Calculated properties

- Ca2Fe7O11 in C2/m, No. 12, (11-1) surface, outermost layer O, subsurface FeO, from the bulk band edges: r²SCAN surface electron affinity 4.65 eV
- holmium oxysulfide (Ho2O2S) in P-3m1, No. 164, (0001) surface, outermost layer O, subsurface Ho, from the bulk band edges: r²SCAN (remark: 4f levels left out) surface electron affinity 2.16 eV
- Mg2Cd3S4Te in R3m, No. 160, (11-20) surface, 8.3 Å film: mBEEF surface electron affinity 3.91 eV
- CdZnTeSe in R3m, No. 160, (01-18) surface, outermost layer a half layer of CdSe, subsurface ZnTe, from the bulk band edges: HSE surface electron affinity 4.18 eV
- sodium hydroxide (NaOH) in P21/m, No. 11, (001) surface, outermost layer H, subsurface O, from the bulk band edges: r2SCAN+rVV10 surface electron affinity 0.01 eV
- CaZnF4 in I41/a, No. 88, (112) surface, outermost layer F, subsurface 2 F, from the bulk band edges: r²SCAN surface electron affinity 3.09 eV
- sodium bifluoride (NaHF2) in Pnnm, No. 58, (101) surface, outermost layer F, subsurface NaH, from the bulk band edges: HSE surface electron affinity 0.48 eV
- cubic boron arsenide in F-43m, No. 216, (110) surface, outermost layer BAs, subsurface BAs, from the bulk band edges: HSE surface electron affinity 3.62 eV
- MgZnSe2 in Pmn21, No. 31, (100) surface, 6.1 Å film: HLE17 surface electron affinity 4.05 eV
- Mg2AgGaS4 in I-42m, (100) surface, 14.2 Å film: r²SCAN surface electron affinity 4.63 eV
- MgH4C4O6 in C2/c, No. 15, (110) surface, outermost layer H, subsurface O, from the bulk band edges: HSE surface electron affinity 2.15 eV
- InAlSb2 in P-4m2, No. 115, (112) surface, outermost layer InAlSb2, subsurface InAlSb2, from the bulk band edges: HSE surface electron affinity 3.70 eV
- Mo2S2SeTe in C2/m, No. 12, sheet, 1 layer: r2SCAN+D3(BJ) (remark: doubtful) surface electron affinity 3.69 eV
- double perovskite La2ZnIrO6, (010) surface, 8.6 Å film: HSE12s (remark: doubtful: this k-mesh is coarse for a metal) surface electron affinity 3.65 eV
- ErMn2O5 in Pbam, (100) surface, ending in O over O and Er, from the bulk band edges: r2SCAN+U (remark: 4f levels left out) surface electron affinity 4.17 eV
- lanthanum aluminate (LaAlO3) in C2/c, No. 15, (001) surface, 11.3 Å film: PBEsol+D3 surface electron affinity 1.34 eV